First-principles data

* CsBe3Si5P9 (P2221): r2SCAN+rVV10 unit cell volume 670.7 Å³, number of atoms in the cell 36
* Cd2 Hg1 S3 (I-4m2): DFT (PBEsol) unit cell volume (Z = 2) 300.5 Å³
* S3 Se1 (P3_121): PET-MAD-S 1.6+D3(BJ) (machine-learned potential) unit cell volume (Z = 3) 314.8 Å³, volume per atom 26.23 Å³
* Si1 Te1 Ti1 (P4/nmm): optB86b-vdW unit cell volume 117.5 Å³, number of atoms in the cell 6, volume per atom 19.58 Å³
* Cl2 H1 In1 (R-3m): BEEF-vdW unit cell volume (hexagonal axes) 418.0 Å³, number of atoms in the cell 12
* Ga1 Sn1 Ti1 (I4/mmm): r2SCAN meta-GGA unit cell volume (156 atoms) 3039 Å³
* B2 Hf3 N1 (P-3m1): r2SCAN meta-GGA unit cell volume (6 atoms) 78.65 Å³, volume per atom 13.11 Å³
* Hf1 N2 Sc2 (Immm): HSE06 hybrid DFT unit cell volume (Z = 2) 138.7 Å³
* AgAl5Te8 (F-43m): RPBE unit cell volume (56 atoms) 1666 Å³, volume per atom 29.76 Å³
* KRh2Sb2 (I4/mmm): r2SCAN+rVV10 unit cell volume (Z = 2) 245.5 Å³, volume per atom 24.55 Å³
* tetragonal CsO2: DFT (PBEsol) unit cell volume 133.5 Å³, number of formula units Z 2
* K4 O7 P2 (C2/c): r2SCAN meta-GGA unit cell volume 881.9 Å³, number of formula units Z 4
* Rh5 Ti6 V1 (Cmmm): r2SCAN meta-GGA unit cell volume (Z = 2) 350.9 Å³
* Ca3YSbTe3 (Pm-3m): HSE06 hybrid DFT unit cell volume 251.8 Å³, number of atoms in the cell 8
* Ag1 F8 La1 Mg2 (I4/mmm): PET-MAD-S 1.6 (machine-learned potential) unit cell volume (24 atoms) 301.3 Å³, volume per atom 12.56 Å³
* Pb2TeS (C2/m): DFT (PBEsol) unit cell volume 234.7 Å³, number of atoms in the cell 8, volume per atom 29.33 Å³